Calculated properties

| compound | symmetry | method | volume of the unit cell (12 atoms) [Å³] | volume per atom [Å³] |
|---|---|---|---|---|
| InAl2P3 | I-4m2 | PBEsol | 263.6 | 21.97 |